Calculated properties

| Crystal | Space group | Case | Method | Surface formation energy [J m⁻²] |
|---|---|---|---|---|
| ZrGe2 | Cmcm | (130) surface | DFT (PBEsol) | 1.47 |
| pyrite-type OsSe2(100) | - | - | r2SCAN meta-GGA | 1.24 |